Compound  Space group  Theory  Result
rhombohedral HfZrSiP  No. 160  LAK  N(E) within ~0.2 eV of EF 0.566 states/eV per atom; mean carrier speed at the Fermi energy 3.370 10⁵ m/s
tetragonal Hf4Mo  No. 87  DFT-LDA  N(E) within ~0.2 eV of EF 1.201 states/eV per atom
orthorhombic Sr6PtAg  No. 38  GGA-PBEsol  N(E) within ~0.2 eV of EF 0.817 states/eV per atom; Hill-averaged shear modulus GH 10.25 GPa; Young's modulus (Voigt–Reuss–Hill average) 26.20 GPa; Poisson's ratio (Voigt–Reuss–Hill average) 0.278; longitudinal sound speed in the polycrystalline material 2.721 km s⁻¹; aggregate shear-wave velocity VS 1.509 km s⁻¹
orthorhombic PbGe  No. 51  TM  N(E) within ~0.2 eV of EF 0.282 states/eV per atom; mean carrier speed at the Fermi energy 7.265 10⁵ m/s